First-principles data

Compound, Symmetry, Method, Real part of the dielectric function at 633 nm, Im(ε) at 633 nm
PtRuScZn, Pmmm, r2SCAN, 9.4, 23
Sr2Mg4AgAu3, P-4m2, r2SCAN, -15, 10
Ge3NdV, P6_3/mmc, r2SCAN, 20, 31
filled skutterudite Co4LaP12, -, r2SCAN, 19, 6.5
NiPd3Si4, P21/m, r2SCAN, 5.5, 18
Ag2Mg3Pd2, C2/m, r2SCAN, -15, 4.9
CuIr4La2P3, P-4m2, r2SCAN, 8.6, 21
In6Rh4Y, I-42m, r2SCAN, -4.8, 17